Computed values

Calculations on GaVS2 in P-6m2 with r2SCAN yield an energy above hull of 264 meV/atom, a cohesive energy of 4.14 eV/atom, a states at Fermi level of 0.42 per eV per atom, an unenhanced Sommerfeld coefficient of 3.92 mJ/(mol K²) and a density of 4.43 g/cm³.
With r2SCAN, we obtain for Sr3Au4Al7 in C2/m an energy above hull of 58 meV/atom, a cohesive energy of 3.71 eV/atom, a states at Fermi level of 0.38 per eV per atom, an unenhanced Sommerfeld coefficient of 12.6 mJ/(mol K²), a density of 7.01 g/cm³ and a formation energy with spin-orbit coupling of -0.576 eV/atom.
Calculations on MnRhAu2 in P4/mmm with r2SCAN yield an energy above hull of 13 meV/atom, a cohesive energy of 4.10 eV/atom, a states at Fermi level of 0.54 per eV per atom, an unenhanced Sommerfeld coefficient of 5.04 mJ/(mol K²), a density of 14.52 g/cm³ and a formation energy with spin-orbit coupling of -0.243 eV/atom.
Calculations on cubic AgMnCr<sub>4</sub>S<sub>8</sub> in F-43m with r2SCAN yield an energy above hull of 0.0 meV/atom, a cohesive energy of 4.07 eV/atom, a states at Fermi level of 0.34 per eV per atom, an unenhanced Sommerfeld coefficient of 11.3 mJ/(mol K²) and a density of 4.01 g/cm³.
Calculations on triclinic Na<sub>6</sub>IrO<sub>6</sub>(O<sub>2</sub>) in P-1 with r2SCAN yield an energy above hull of 27 meV/atom, a cohesive energy of 3.71 eV/atom, a states at Fermi level of 0.28 per eV per atom, an unenhanced Sommerfeld coefficient of 10.1 mJ/(mol K²), a density of 4.15 g/cm³ and a formation energy with spin-orbit coupling of -1.295 eV/atom.
Calculations on triclinic Pd<sub>6</sub>Pt<sub>2</sub>Au<sub>3</sub> in P-1 with r2SCAN yield an energy above hull of 46 meV/atom, a cohesive energy of 4.23 eV/atom, a states at Fermi level of 1.00 per eV per atom, an unenhanced Sommerfeld coefficient of 26.0 mJ/(mol K²), a density of 15.6 g/cm³ and a formation energy with spin-orbit coupling of -0.042 eV/atom.
Calculations on cubic TiCoCuZn in F-43m with r2SCAN yield an energy above hull of 49 meV/atom, a cohesive energy of 3.90 eV/atom, a states at Fermi level of 0.48 per eV per atom, an unenhanced Sommerfeld coefficient of 4.56 mJ/(mol K²) and a density of 7.61 g/cm³.
Calculations on Ni2MnSe6 in C2/m with r2SCAN+rVV10 yield an energy above hull of 35 meV/atom, a cohesive energy of 3.70 eV/atom, a states at Fermi level of 0.29 per eV per atom, an unenhanced Sommerfeld coefficient of 6.21 mJ/(mol K²) and a density of 5.98 g/cm³.